Calculated properties

According to PBEsol+D3(BJ), Ga4As3Sb [I-42m, #121] has a cell volume of 378.1 Å³, a number of formula units Z of 2 and a volume per atom of 23.63 Å³. At the HSE12 level, Hf4GaSe8 [F-43m, #216] shows a cell volume of 1240 Å³ and a number of formula units Z of 4. At the r²SCAN+rVV10 level, Cs2Ag3I7 [Pm] shows a conventional cell volume of 968.6 Å³ and a number of atoms in the cell of 24. At the DFT (r2SCAN) level, H4MnBi3NS6 [R3, #146] shows a conventional cell volume (hexagonal axes) of 900.2 Å³ and a number of atoms in the cell of 45. According to DFT (r2SCAN), TiTa2B6 [P6/mmm, #191] has a cell volume V of 80.19 Å³ and a number of formula units Z of 1. According to MACE-MPA-0 (machine-learned potential), Li2InGaO4 [C2/m, #12] has a unit cell volume of 165.1 Å³ and a number of formula units Z of 2. At the r²SCAN+rVV10 level, KErS2 [R-3m, #166] shows a unit cell volume (hexagonal axes, 12 atoms) of 298.3 Å³. At the MACE-MPA-0 (machine-learned potential) level, CdIn2Se4 [Fmm2] shows a unit-cell volume of 856.2 Å³ and a number of formula units Z of 4.